Calculations on Rb2AgCl2F2 (I4/mmm, No. 139) with r²SCAN yield a spectral position of the reflectivity minimum of 450 nm and a reflectivity at the dip of 7 %.

Calculations on Cr5Fe (Cmmm, No. 65) with r²SCAN yield an imaginary part of the interband dielectric function at 3 eV of 27 and an imaginary part of the interband dielectric function at 5 eV of 11.